Calculated properties

crystal & symmetry & method & result \\
\hline
Yb$_{2}$CuGe$_{6}$ & C2/m, #12 & DFT (r2SCAN) & shear modulus 54.4 GPa; Young's modulus 132 GPa; Poisson ratio 0.21; density 8.07 g/cm³; hydrostatic bulk modulus 75.6 GPa; universal anisotropy index 0.16 \\
RuCu$_{3}$Al$_{4}$ & P4/mmm, #123 & DFT (r2SCAN) & shear modulus 63.3 GPa; Young's modulus 167 GPa; Poisson ratio 0.32; density 6.40 g/cm³; hydrostatic bulk modulus 156 GPa; universal anisotropy index 3.2 \\
K$_{2}$CaV$_{2}$O$_{7}$ & P-1, #2 & DFT (r2SCAN) & shear modulus 22.8 GPa; Young's modulus 55.9 GPa; Poisson ratio 0.23; density 2.87 g/cm³; hydrostatic bulk modulus 31.5 GPa; universal anisotropy index 1.2 \\
NbPd$_{6}$Ag & P4/mmm, #123 & DFT (r2SCAN) & shear modulus 62.7 GPa; Young's modulus 168 GPa; Poisson ratio 0.34; density 11.3 g/cm³; hydrostatic bulk modulus 178 GPa; universal anisotropy index 1.3 \\
YScIr$_{2}$Ge$_{4}$ & Immm, #71 & DFT (r2SCAN) & shear modulus 57.3 GPa; Young's modulus 151 GPa; Poisson ratio 0.32; density 9.20 g/cm³; hydrostatic bulk modulus 137 GPa; universal anisotropy index 0.52 \\
CaSc$_{3}$In$_{4}$ & R-3m, #166 & DFT (r2SCAN) & shear modulus 22.5 GPa; Young's modulus 60.0 GPa; Poisson ratio 0.34; density 5.57 g/cm³; hydrostatic bulk modulus 60.7 GPa; universal anisotropy index 11 \\
Pd$_{2}$InSe$_{3}$ & P-3m1, #164 & DFT (r2SCAN) & shear modulus 23.0 GPa; Young's modulus 60.7 GPa; Poisson ratio 0.32; density 7.38 g/cm³; hydrostatic bulk modulus 55.5 GPa; universal anisotropy index 1.8 \\
BaCa$_{2}$LaIr & P4/mmm, #123 & DFT (r2SCAN) & shear modulus 17.8 GPa; Young's modulus 45.4 GPa; Poisson ratio 0.27; density 4.84 g/cm³; hydrostatic bulk modulus 32.4 GPa; universal anisotropy index 0.89 \\
LaNiRh$_{2}$B & P4/mmm, #123 & DFT (r2SCAN) & shear modulus 55.0 GPa; Young's modulus 149 GPa; Poisson ratio 0.35; density 9.28 g/cm³; hydrostatic bulk modulus 166 GPa; universal anisotropy index 0.64 \\
La$_{2}$B$_{5}$ & C2/c, #15 & DFT (r2SCAN) & shear modulus 58.5 GPa; Young's modulus 148 GPa; Poisson ratio 0.26; density 5.48 g/cm³; hydrostatic bulk modulus 102 GPa; universal anisotropy index 5.7 \\
Ca$_{2}$MnCu$_{3}$Ge$_{4}$ & P-4m2, #115 & DFT (r2SCAN) & shear modulus 36.8 GPa; Young's modulus 96.1 GPa; Poisson ratio 0.31; density 5.81 g/cm³; hydrostatic bulk modulus 82.4 GPa; universal anisotropy index 0.11 \\
Ba$_{2}$Ag$_{3}$In$_{5}$ & P-4m2, #115 & DFT (r2SCAN) & shear modulus 13.4 GPa; Young's modulus 36.7 GPa; Poisson ratio 0.37; density 6.97 g/cm³; hydrostatic bulk modulus 46.1 GPa \\
Sr$_{2}$CaYS$_{4}$ & P2/m, #10 & DFT (r2SCAN) & shear modulus 43.5 GPa; Young's modulus 107 GPa; Poisson ratio 0.23; density 3.68 g/cm³; hydrostatic bulk modulus 65.3 GPa; universal anisotropy index 0.64 \\
Rh$_{8}$Zn & I4/mmm, #139 & DFT (r2SCAN) & shear modulus 120 GPa; Young's modulus 309 GPa; Poisson ratio 0.29; density 11.9 g/cm³; hydrostatic bulk modulus 245 GPa; universal anisotropy index 0.28 \\
Pd$_{5}$ZnAl$_{4}$ & P4/mmm, #123 & DFT (r2SCAN) & shear modulus 53.1 GPa; Young's modulus 144 GPa; Poisson ratio 0.36; density 8.28 g/cm³; hydrostatic bulk modulus 168 GPa; universal anisotropy index 2.4 \\
Y$_{4}$As$_{2}$Se$_{3}$ & P-3m1, #164 & r2SCAN+D4 & shear modulus 21 GPa; Young's modulus 53 GPa \\
ordered LaTe$_{0.8}$S$_{0.2}$ & I4/mmm, #139 & r2SCAN+rVV10 & shear modulus 27.8 GPa; Young's modulus 72.7 GPa; Poisson ratio 0.31; density 6.40 g/cm³; hydrostatic bulk modulus 62.6 GPa; universal anisotropy index 3.0 \\
SrAs$_{2}$O$_{6}$ & P-31m, #162 & r2SCAN+rVV10 & shear modulus 67 GPa; Young's modulus 172 GPa \\
Mg$_{4}$Pd$_{2}$Ag & R-3m, #166 & DFT (r2SCAN) & shear modulus 28.4 GPa; Young's modulus 75.4 GPa; Poisson ratio 0.33; density 5.44 g/cm³; hydrostatic bulk modulus 72.8 GPa; universal anisotropy index 0.06 \\
NaVO(AsO4) & P21/c & r2SCAN+U & shear modulus 49.8 GPa; Young's modulus 126 GPa; Poisson ratio 0.26; density 4.03 g/cm³; hydrostatic bulk modulus 83.8 GPa; universal anisotropy index 0.67 \\
Mg$_{2}$TaAlB$_{8}$ & P6/mmm, #191 & DFT (r2SCAN) & shear modulus 159 GPa; Young's modulus 375 GPa \\
CaCu$_{2}$Sn$_{2}$ & C2/m, #12 & DFT (r2SCAN) & shear modulus 31.2 GPa; Young's modulus 81.4 GPa; Poisson ratio 0.30; density 6.37 g/cm³; hydrostatic bulk modulus 68.6 GPa; universal anisotropy index 0.98 \\
Ba$_{3}$In$_{2}$As$_{4}$ & C2/c, #15 & r2SCAN+rVV10 & shear modulus 21.6 GPa; Young's modulus 55.2 GPa; Poisson ratio 0.28; density 5.42 g/cm³; hydrostatic bulk modulus 40.8 GPa; universal anisotropy index 0.69 \\
ordered CsGa$_{0.5}$Al$_{0.5}$Te$_{2}$ & I-42m, #121 & r2SCAN+rVV10 & shear modulus 13 GPa; Young's modulus 31 GPa \\
Zr$_{6}$GaP$_{2}$ & P-62m, #189 & DFT (r2SCAN) & shear modulus 75.1 GPa; Young's modulus 190 GPa; Poisson ratio 0.26; density 6.47 g/cm³; hydrostatic bulk modulus 133 GPa; universal anisotropy index 0.09 \\
TlAlTe2 & I4/mcm & r2SCAN+rVV10 & shear modulus 17 GPa; Young's modulus 43 GPa \\
PtO(PO$_{4}$) & C2/c, #15 & DFT (r2SCAN) & shear modulus 62.3 GPa; Young's modulus 155 GPa; Poisson ratio 0.24; density 6.34 g/cm³; hydrostatic bulk modulus 82.7 GPa; universal anisotropy index 2.8 \\
V$_{5}$Se$_{4}$S$_{4}$ & C2/m, #12 & DFT (r2SCAN) & shear modulus 48.4 GPa; Young's modulus 118 GPa; Poisson ratio 0.22; density 4.77 g/cm³; hydrostatic bulk modulus 69.7 GPa; universal anisotropy index 0.26 \\
Au4Ga3RhO8 & P63/mmc & DFT (r2SCAN) & shear modulus 59 GPa; Young's modulus 159 GPa \\
ilmenite-type MgSnO$_{3}$ & - & DFT (r2SCAN) & shear modulus 84.6 GPa; Young's modulus 216 GPa; Poisson ratio 0.28; density 5.62 g/cm³; hydrostatic bulk modulus 158 GPa; universal anisotropy index 0.19 \\
ZrNb2WO4(AsO4)4 & I4 & r2SCAN+rVV10 & shear modulus 58 GPa; Young's modulus 137 GPa \\
HfNb$_{3}$Fe$_{8}$ & P3m1, #156 & DFT (r2SCAN) & shear modulus 92.8 GPa; Young's modulus 235 GPa; Poisson ratio 0.27; density 8.98 g/cm³; hydrostatic bulk modulus 167 GPa; universal anisotropy index 0.13 \\